Calculated properties

Calculations on F-43m ZnS(110) on Fd-3m Si(110), fit 2 with r2SCAN+rVV10 yield a work of separation of 1.49 J/m², a shortest distance across of 2.17 Å and an interface dipole of -0.48 eV. Calculations on tetragonal GeO2(100) on PbSe(100) with r2SCAN+rVV10 yield a work of separation of 0.45 J/m², a shortest distance across of 2.75 Å and an interface dipole of 1.05 eV.